DFT results

Formula; Method; Result
perovskite YTiO3; optB86b-vdW; E_form -3.44 eV per atom
ScNi2(100) with a V2C(110) overlayer; r²SCAN+rVV10; "work of separation W_sep 4.65 J m-2; shortest film–substrate distance 1.83 Å; work function of the film minus that of the substrate -0.55 eV"